First-principles data

Compound	Space group	Case	Method	Remark	Result
Rb4ThMo4O16	C2/c	Ho on Th's site, in the growth that favours it most	r²SCAN with HSE06 band edges	-	formation energy at the VBM for charge state 0 1.80 eV; formation energy at the VBM for charge state -1 3.25 eV
Ca8SrAs6	#148	La replacing Ca, Wyckoff 6c, x = 0, y = 0, z = 0.33, in the chemical potential limit that most favors the defect	r²SCAN+rVV10 with HSE06 band edges	further charges may be stable	formation energy at the VBM for charge state +1 -0.86 eV
AgSrAsO4	#63	Sr monovacancy, at the chemical potentials of the host's decomposition phases	r²SCAN with HSE06 band edges	further charges may be stable	formation energy at the VBM for charge state 0 2.39 eV; formation energy at the VBM for charge state -1 3.17 eV; formation energy at the VBM for charge state -2 4.20 eV
Bi14O36Se5	#5	Bi monovacancy, equilibrated with the material's decomposition phases, lattice site 4c (0.24, 0, 0.82)	r²SCAN with HSE06 band edges	-	formation energy at the VBM for charge state +1 -0.20 eV; formation energy at the VBM for charge state 0 1.55 eV; formation energy at the VBM for charge state -1 3.43 eV; formation energy at the VBM for charge state -2 5.15 eV; formation energy at the VBM for charge state -3 6.35 eV
kesterite-type copper magnesium tin selenide	-	Sb replacing Sn, at the chemical potential limit most favorable to the defect	r²SCAN with HSE06 band edges	-	formation energy at the VBM for charge state +1 0.22 eV; formation energy at the VBM for charge state 0 0.83 eV; formation energy at the VBM for charge state -1 1.88 eV
3R-copper aluminum dioxide	-	interstitial O, at the chemical potential limit most favorable to the defect	r²SCAN with HSE06 band edges	-	formation energy at the VBM for charge state -1 4.15 eV; formation energy at the VBM for charge state -2 6.77 eV
wurtzite beryllium selenide	-	Al replacing Be, at the chemical potential limit most favorable to the defect	r²SCAN with HSE06 band edges	-	formation energy at the VBM for charge state +1 -1.30 eV; formation energy at the VBM for charge state -1 5.54 eV
In2Bi4S9	#165	Sn replacing Bi, 4d (1/3, 2/3, z) with z = 0.02, growth limit where the defect's ΔHf is lowest	r²SCAN+rVV10 with HSE06 band edges	-	formation energy at the VBM for charge state +1 -0.21 eV; formation energy at the VBM for charge state -1 1.12 eV
iodyl disulfate (S2I2O11)	#14	interstitial O, at the chemical potentials of the host's decomposition phases	r²SCAN+rVV10 with HSE06 band edges	-	formation energy at the VBM for charge state +2 -2.02 eV; formation energy at the VBM for charge state +1 -0.47 eV; formation energy at the VBM for charge state -1 3.78 eV; formation energy at the VBM for charge state -2 5.93 eV
Al4BaO7	#62	K replacing Ba, at the chemical potential limit most favorable to the defect	r²SCAN with HSE06 band edges	further charges may be stable	formation energy at the VBM for charge state 0 1.54 eV; formation energy at the VBM for charge state -1 3.13 eV
Ga3InO6	#2	Mg replacing In, at the chemical potential limit most favorable to the defect	r²SCAN with HSE06 band edges	further charges may be stable	formation energy at the VBM for charge state +1 2.49 eV; formation energy at the VBM for charge state 0 1.67 eV; formation energy at the VBM for charge state -1 3.03 eV
In3AlSb4	P-43m	Si on Al's site, in the growth that favours it most	r²SCAN+rVV10 with HSE06 band edges	-	formation energy at the VBM for charge state +1 0.31 eV; formation energy at the VBM for charge state 0 1.15 eV; formation energy at the VBM for charge state -1 2.71 eV
MgZnSn2As4	I-4	O on As's site, in the growth that favours it most	r²SCAN+rVV10 with HSE06 band edges	further charges may be stable	formation energy at the VBM for charge state +1 2.56 eV; formation energy at the VBM for charge state 0 3.16 eV; formation energy at the VBM for charge state -1 3.71 eV
zinc-blende GeSi	-	Zr replacing Si, at the chemical potential limit most favorable to the defect	r²SCAN with HSE06 band edges	-	formation energy at the VBM for charge state 0 3.64 eV; formation energy at the VBM for charge state -1 5.04 eV; formation energy at the VBM for charge state -2 6.26 eV; formation energy at the VBM for charge state -3 7.82 eV
AZTS (Ag2ZnSnS4)	#121	Ag monovacancy, at the chemical potential limit most favorable to the defect	r²SCAN with HSE06 band edges	-	formation energy at the VBM for charge state +1 1.10 eV; formation energy at the VBM for charge state 0 1.10 eV; formation energy at the VBM for charge state -1 1.20 eV
kyawthuite (bismuth antimonate)	#15	F replacing O, 8f site at (0.1, 0.09, 0.96), most favorable growth conditions for the defect	r²SCAN with HSE06 band edges	-	formation energy at the VBM for charge state +1 -2.30 eV; formation energy at the VBM for charge state -1 5.21 eV
Ti4Lu2O11	#15	interstitial O, at the chemical potential limit most favorable to the defect	r²SCAN with HSE06 band edges	further charges may be stable	formation energy at the VBM for charge state -2 7.85 eV
tetragonal tin(II) oxide	-	Li interstitial, at the chemical potential limit most favorable to the defect	r²SCAN+rVV10 with HSE06 band edges	-	formation energy at the VBM for charge state +1 1.84 eV; formation energy at the VBM for charge state 0 2.10 eV
calcium indium sulfide (CaIn2S4)	#66	H interstitial, at the chemical potential limit most favorable to the defect	r²SCAN with HSE06 band edges	further charges may be stable	formation energy at the VBM for charge state +1 -0.24 eV; formation energy at the VBM for charge state -1 4.28 eV
Ag2In2SeS3	C2	Se on S's site, site 4c at 0.25 0.23 0.26, in the growth that favours it most	r²SCAN+rVV10 with HSE06 band edges	-	formation energy at the VBM for charge state 0 0.00 eV
CuBi2SbO6	#14	Si replacing Sb, at the chemical potential limit most favorable to the defect	r²SCAN with HSE06 band edges	further charges may be stable	formation energy at the VBM for charge state +1 2.77 eV; formation energy at the VBM for charge state -1 2.47 eV
TaKS5	#14	S monovacancy, 4e site at (0.2, 0.22, 0.81), most favorable growth conditions for the defect	r²SCAN with HSE06 band edges	further charges may be stable	formation energy at the VBM for charge state 0 0.35 eV
K3Ag3As2	R-3m	interstitial K, in the growth that favours it most	r²SCAN+rVV10 with HSE06 band edges	-	formation energy at the VBM for charge state +1 0.71 eV; formation energy at the VBM for charge state 0 2.32 eV
tetragonal BaTiO3	P4mm	K on Ba's site, in the growth that favours it most	r²SCAN with HSE06 band edges	further charges may be stable; By its imaginary polar vibration the perfect crystal would distort at 0 K, and these numbers are for the undistorted form	formation energy at the VBM for charge state -1 1.73 eV
TiBa4Sb4	#137	C replacing Sb, at the chemical potential limit most favorable to the defect	r²SCAN+rVV10 with HSE06 band edges	-	formation energy at the VBM for charge state +1 5.63 eV; formation energy at the VBM for charge state 0 5.83 eV; formation energy at the VBM for charge state -1 6.08 eV
In2Mg2Se5	#164	Mg monovacancy, at the chemical potential limit most favorable to the defect	r²SCAN+rVV10 with HSE06 band edges	-	formation energy at the VBM for charge state -2 3.47 eV
silver(I) sulfite (Ag2SO3)	#14	Cl replacing O, 4e site at (0.31, 0.69, 0.47), most favorable growth conditions for the defect	r²SCAN with HSE06 band edges	further charges may be stable	formation energy at the VBM for charge state +1 0.09 eV; formation energy at the VBM for charge state 0 1.60 eV; formation energy at the VBM for charge state -1 3.83 eV
Ga2Ca5Sb6	#55	C replacing Sb, 4g site at (0.16, 0.82, 0), under growth conditions most favorable to the defect	r²SCAN+rVV10 with HSE06 band edges	-	formation energy at the VBM for charge state 0 3.40 eV; formation energy at the VBM for charge state -1 3.41 eV
Cd4SeS3	Pmn21	N on S's site, site 2a at 0 0.83 0.11, in the growth that favours it most	r²SCAN+rVV10 with HSE06 band edges	-	formation energy at the VBM for charge state +2 3.06 eV; formation energy at the VBM for charge state 0 3.36 eV; formation energy at the VBM for charge state -1 3.98 eV
HfCa6O8	#225	interstitial Hf, at the chemical potential limit most favorable to the defect	r²SCAN with HSE06 band edges	further charges may be stable	formation energy at the VBM for charge state +1 -0.36 eV; formation energy at the VBM for charge state 0 4.38 eV; formation energy at the VBM for charge state -1 9.83 eV
monoclinic dysprosium sesquioxide	-	F replacing O, Wyckoff 4i, x = 0.03, y = 0, z = 0.66, growth conditions giving the defect its lowest formation energy	r²SCAN with HSE06 band edges	further charges may be stable	formation energy at the VBM for charge state +1 -4.01 eV; formation energy at the VBM for charge state -1 6.57 eV
Ga2SrGe2O8	#14	Ge monovacancy, 4e site at (0.44, 0.7, 0.06), most favorable growth conditions for the defect	r²SCAN with HSE06 band edges	further charges may be stable	formation energy at the VBM for charge state +3 2.06 eV; formation energy at the VBM for charge state +2 2.98 eV; formation energy at the VBM for charge state +1 3.95 eV; formation energy at the VBM for charge state 0 5.88 eV; formation energy at the VBM for charge state -1 9.14 eV